Calculated properties

Calculations on SbO$_2$ in Cc with r2SCAN meta-GGA yield a ρ of 4.73 g/cc, an energy relative to the most stable decomposition products of 188 meV per atom and an atomization energy per atom of 4.05 eV per atom. When SbO2 (phase not stated) is measured, the density is 6.695 g/cm³ (specific gravity) and the cohesive energy is 4.1853 eV per atom (0 K).
With r2SCAN meta-GGA, we obtain for Ta6FeAs2 in P-62m a density of states at the Fermi level with spin-orbit coupling of 0.60 per eV per atom.
With r2SCAN meta-GGA, we obtain for Ga$_2$Au$_4$Zr$_3$ in C2/m an avg. Bader vol. (Zr) of 14.5 Å^3, an avg. Bader vol. (Au) of 22.5 Å^3 and an avg. Bader vol. (Ga) of 15.2 Å^3.
Calculations on Zr-site vanadium in perovskite ZrBaS$_3$ in Pnma (in the growth environment that most promotes this defect) with r2SCAN+rVV10 with HSE06 band edges yield a formation energy E$_f$ of the defect with charge +1 for a Fermi level at the top of the valence band of 0.00 eV, a formation energy E$_f$ of the defect with charge 0 for a Fermi level at the top of the valence band of 0.86 eV, a formation energy E$_f$ of the defect with charge -1 for a Fermi level at the top of the valence band of 1.85 eV and a formation energy E$_f$ of the defect with charge -2 for a Fermi level at the top of the valence band of 3.35 eV.
With r2SCAN meta-GGA, we obtain for the (0001) facet of Bi$_2$SnZr$_6$ in P$\bar{6}$2m (Zr$_3$Bi$_2$-terminated, with Zr$_3$Sn beneath) a work function φ of 3.6 eV.
With r2SCAN meta-GGA, we obtain for Sr2Mg6RhIr in Fm-3m a bare conduction-electron plasma energy E$_p$ of 4.49 eV, a lowest volume plasmon energy E$_p$ of 9.39 eV, an absorptance averaged over the solar spectrum in the opaque limit of 50 %, a luminous transmittance of a 10 nm thick film of 34 % and a mean imaginary part of the interband dielectric function from 800 to 2500 nm of 6.2.
Calculations on Si$_4$C$_3$Ge in Pmm2 (biaxially strained by +2% in the (001) plane) with HSE06 hybrid DFT (remark: without LO-TO splitting) yield a top zone-centre optical mode of 780 cm^-1.
With r2SCAN meta-GGA, we obtain for CdAs$_2$ in I4$_1$22 an average volume per atom of 25 Å³/atom.
With r2SCAN meta-GGA, we obtain for ZnLa$_2$BaTeS$_4$ in I4/mcm a formation energy from the elements of -2.0 eV per atom.
With r2SCAN+rVV10, we obtain for ZrInMnTe$_3$ in Cmcm a Mn 3d partial density of states at the Fermi level per eV per Mn atom of 0.42, an In 5s partial density of states at the Fermi level per eV per In atom of 0.028, an In 5p partial density of states at the Fermi level per eV per In atom of 0.16, a Zr 4d partial density of states at the Fermi level per eV per Zr atom of 1.33, a Te 5s partial density of states at the Fermi level per eV per Te atom of 0.006 and a Te 5p partial density of states at the Fermi level per eV per Te atom of 0.084.
With r2SCAN meta-GGA, we obtain for Pt$_6$RhW in I4/mmm a bare conduction-electron plasma energy E$_p$ of 4.27 eV, a minimum unscreened plasma energy over polarizations of 3.62 eV, a LSPR quality factor −ε′/ε″ (λ = 633 nm) of 0.46, an absorptance averaged over the solar spectrum in the opaque limit of 28 %, a luminous transmittance of a 10 nm thick film of 12 % and a hyperbolic bandwidth of 0.00 eV.
Calculations on IrBaGeO$_6$ in P312 (biaxially strained by -1% in the (0001) plane) with MACE-MPA-0 (machine-learned potential) yield an energy relative to the unstrained structure of 1.762 meV per atom and an average in-plane stress (tensile positive) of -1.867 GPa.